Computed values

Task: estimate the PBEsol result for Ag2CuInS4 (I-42m).
Answer: unit cell volume (16 atoms) 340.5 Å³

Q: What does r2SCAN give for Li4Sr3Ge2N6 (C2/m, No. 12)?
A: The cell volume is 393.6 Å³, the number of atoms in the cell is 30 and the volume per atom is 13.12 Å³.

Task: estimate the PBEsol result for CdZn2SeS2 (Cc, No. 9).
Answer: unit cell volume (Z = 4) 526.3 Å³

Q: What does r2SCAN give for Hf2TaC3 (C2/m)?
A: The unit-cell volume (24 atoms) is 287.0 Å³ and the volume per atom is 11.96 Å³.

Task: estimate the r2SCAN result for Ca3InO (P6_3/mmc, No. 194).
Answer: conventional cell volume (10 atoms) 238.8 Å³

Q: What does MACE-MPA-0 (machine-learned potential) give for Co3IrSi4 (R3)?
A: The volume of the conventional unit cell (hexagonal axes, 24 atoms) is 275.2 Å³ and the volume per atom is 11.47 Å³.

Q: What does r2SCAN give for CsAlSe2 (C2/c, No. 15)?
A: The unit cell volume (Z = 4) is 557.0 Å³ and the volume per atom is 34.81 Å³.

Task: estimate the vdW-DF-cx result for Li4Pd3 (R-3m, No. 166).
Answer: cell volume (hexagonal axes) 281.6 Å³, number of atoms in the cell 21 and volume per atom 13.41 Å³

Task: estimate the PBEsol result for Cu2SnS3 (Immm, No. 71).
Answer: volume of the conventional unit cell (Z = 2) 196.3 Å³

Q: What does PET-MAD-S 1.6 (machine-learned potential) give for HfNb2N3 (P-3m1, No. 164)?
A: The unit cell volume (Z = 1) is 66.86 Å³.

Task: estimate the r2SCAN result for Ta4Nb2MoW5 (I4mm, No. 107).
Answer: cell volume (Z = 2) 402.5 Å³ and volume per atom 16.77 Å³

Q: What does PBEsol give for LiZr2Sb3 (P-4m2, No. 115)?
A: The conventional cell volume is 133.1 Å³ and the number of formula units Z is 1.

Q: What does r2SCAN give for ScInSe2 (R-3m, No. 166)?
A: The unit cell volume (hexagonal axes, 12 atoms) is 306.0 Å³.

Task: estimate the r²SCAN+SOC result for SrLiBi (P-6m2, No. 187).
Answer: unit cell volume (Z = 1) 91.09 Å³

Task: estimate the r2SCAN result for ZrGe2 (Cmcm, No. 63).
Answer: volume of the conventional unit cell (12 atoms) 219.0 Å³

Task: estimate the PBEsol result for Zr2Ti2VN5 (I4mm, No. 107).
Answer: volume of the conventional unit cell (20 atoms) 205.9 Å³